formula & symmetry & theory & result \\
\hline
Fe2TaW & No. 225 & EAM (force field) & volume of the conventional unit cell 218.9 Å³; number of atoms in the cell 16 \\
Ti2O3 (titanium(III) oxide) & No. 71 & DFT (PBEsol) & volume of the conventional unit cell (10 atoms) 102.8 Å³; volume per atom 10.28 Å³ \\
Ge10PbSn5 & No. 156 & PET-OMat-S (machine-learned potential) & volume of the conventional unit cell 464.0 Å³; number of formula units Z 1; volume per atom 29.00 Å³ \\
cubic CsSnCl3 & Pm-3m & DFT (PBEsol) & volume of the conventional unit cell (5 atoms) 165.9 Å³ \\
InBiS2 & C2/m & SevenNet-0 (machine-learned potential) & volume of the conventional unit cell (16 atoms) 436.2 Å³ \\
Pb2ZnWO6 (lead zinc tungstate) & No. 225 & r2SCAN+rVV10 & volume of the conventional unit cell 502.8 Å³; number of atoms in the cell 40; volume per atom 12.57 Å³ \\
GePbC & P3m1 & MACE-MPA-0 (machine-learned potential) & volume of the conventional unit cell (Z = 2) 118.9 Å³; volume per atom 19.82 Å³ \\
CsF6RbZr & No. 156 & DFT (r2SCAN) & volume of the conventional unit cell 166.0 Å³; number of atoms in the cell 9 \\